Task: estimate the PBEsol+DMFT result for Ti2SSeTe2 in P3m1.
Answer: electronic heat capacity coefficient γ 6.468 mJ/(mol K²)

Q: What does PBEsol+DMFT give for Nb4CuGa in I422?
A: The electronic heat capacity coefficient γ is 12.648 mJ/(mol K²).

Task: estimate the PBEsol+DMFT result for IrCo3 in Imm2 (+1.6% biaxial strain in the (001) plane, other dimensions held).
Answer: electronic heat capacity coefficient γ 49.32 mJ/(mol K²)

Task: estimate the r2SCAN result for Pd9Cu3B5 in P-62m.
Answer: energy above hull 98 meV/atom, cohesive energy 4.80 eV/atom, states at Fermi level 0.24 per eV per atom, unenhanced Sommerfeld coefficient 9.5 mJ/(mol K²) and density 9.80 g/cm³

Q: What does r2SCAN+rVV10 give for Ca3Cu2 in Cmc21?
A: The energy above hull is 0.0 meV/atom, the cohesive energy is 3.05 eV/atom, the states at Fermi level is 0.64 per eV per atom, the unenhanced Sommerfeld coefficient is 7.55 mJ/(mol K²) and the density is 3.01 g/cm³.

Q: What does r2SCAN+rVV10 give for Nb2CS2 in R-3m?
A: The isochoric heat capacity (50 K) is 13.0 J/(mol K), the isochoric heat capacity (100 K) is 45.0 J/(mol K), the isochoric heat capacity (200 K) is 85.0 J/(mol K), the isochoric heat capacity (298 K) is 102.5 J/(mol K), the isochoric heat capacity (600 K) is 118.0 J/(mol K) and the isochoric heat capacity (1000 K) is 122.5 J/(mol K).

Task: estimate the r2SCAN+rVV10 result for La8S11 in Cmcm.
Answer: energy above hull 37 meV/atom, cohesive energy 6.05 eV/atom, states at Fermi level 0.14 per eV per atom, unenhanced Sommerfeld coefficient 6.1 mJ/(mol K²) and density 4.78 g/cm³

Q: What does r2SCAN give for TiCuGaSi in P4/nmm?
A: The energy above hull is 80 meV/atom, the cohesive energy is 4.40 eV/atom, the states at Fermi level is 0.53 per eV per atom, the unenhanced Sommerfeld coefficient is 5.04 mJ/(mol K²) and the density is 6.13 g/cm³.

Q: What does r2SCAN give for Ca2Pd4SnGe3 in P-4m2?
A: The energy above hull is 30 meV/atom, the cohesive energy is 4.24 eV/atom, the states at Fermi level is 0.42 per eV per atom, the unenhanced Sommerfeld coefficient is 9.8 mJ/(mol K²), the density is 7.15 g/cm³ and the formation energy with spin-orbit coupling is -0.692 eV/atom.

Q: What does r2SCAN+rVV10 give for RbZrS2F in P21/m?
A: The isochoric heat capacity (50 K) is 36.5 J/(mol K), the isochoric heat capacity (100 K) is 71.5 J/(mol K), the isochoric heat capacity (200 K) is 103.0 J/(mol K), the isochoric heat capacity (298 K) is 113.5 J/(mol K), the isochoric heat capacity (600 K) is 121.5 J/(mol K) and the isochoric heat capacity (1000 K) is 123.5 J/(mol K).

Task: estimate the r2SCAN result for Ru2HfIn in P4/mmm.
Answer: energy above hull 32 meV/atom, cohesive energy 5.84 eV/atom, states at Fermi level 0.50 per eV per atom, unenhanced Sommerfeld coefficient 4.72 mJ/(mol K²), density 12.48 g/cm³ and formation energy with spin-orbit coupling -0.502 eV/atom

Q: What does PBEsol+DMFT give for RhAl2In in I-4m2?
A: The electronic heat capacity coefficient γ is 6.884 mJ/(mol K²).